Mn1 Pt5 [Cmmm]
functional: r2SCAN
constant-volume heat capacity at 50 K: 57.0 J/(mol K)
constant-volume heat capacity at 100 K: 110.4 J/(mol K)
constant-volume heat capacity at 200 K: 138.0 J/(mol K)
constant-volume heat capacity at 298 K: 144.0 J/(mol K)
constant-volume heat capacity at 600 K: 148.2 J/(mol K)
constant-volume heat capacity at 1000 K: 149.4 J/(mol K)

Y2MgRh2 [Immm]
functional: r2SCAN
ΔE_hull: 2 meV atom⁻¹
cohesive energy: 4.91 eV/atom
Fermi-level density of states: 0.52 per eV per atom
band value of the electronic specific heat coefficient: 6.10 mJ/(mol K²)
calculated density: 6.51 g/cm^3

Ru3 V2 Zr1 [P4/mmm]
functional: r2SCAN
ΔE_hull: 64 meV atom⁻¹
cohesive energy: 6.05 eV/atom
Fermi-level density of states: 0.77 per eV per atom
band value of the electronic specific heat coefficient: 10.86 mJ/(mol K²)
calculated density: 9.31 g/cm^3

Bi1 Np1 O8 Tl2 [Cmmm]
functional: r2SCAN
ΔE_hull: 79 meV atom⁻¹
cohesive energy: 4.33 eV/atom
Fermi-level density of states: 0.08 per eV per atom
band value of the electronic specific heat coefficient: 2.4 mJ/(mol K²)
calculated density: 9.24 g/cm^3
formation energy E_f calculated with spin–orbit coupling (SOC): -1.502 eV/atom

Ba1 Gd1 O2 [R-3m]
functional: r2SCAN
constant-volume heat capacity at 50 K: 24.0 J/(mol K)
constant-volume heat capacity at 100 K: 51.2 J/(mol K)
constant-volume heat capacity at 200 K: 79.6 J/(mol K)
constant-volume heat capacity at 298 K: 89.6 J/(mol K)
constant-volume heat capacity at 600 K: 97.2 J/(mol K)
constant-volume heat capacity at 1000 K: 98.8 J/(mol K)

Ni1 Rh4 Sn3 Sr2 [P-4m2]
functional: r2SCAN
ΔE_hull: 58 meV atom⁻¹
cohesive energy: 4.50 eV/atom
Fermi-level density of states: 0.54 per eV per atom
band value of the electronic specific heat coefficient: 12.8 mJ/(mol K²)
calculated density: 7.92 g/cm^3
formation energy E_f calculated with spin–orbit coupling (SOC): -0.515 eV/atom

Cu7In3 with Zn on 11 of 28 Cu sites and Sb on 6 of 12 In sites
functional: r2SCAN
remark: it fails the test of stability
relative volume change upon formation from the pure elements: -5.65 %
enthalpy of formation: 0.0468 eV/atom
energy relative to competing phases: 0.1811 eV/atom

ordered Mg0.75Cd0.25As2 [C222]
functional: r2SCAN
orientation-averaged linear thermal expansion coefficient α_L(300 K): 7.276 ppm/°C
average Grüneisen parameter at room temperature: 0.591
heat capacity C_p at room temperature: 70.32 J/(mol K)
standard entropy at 298.15 K: 102.60 J/(mol K)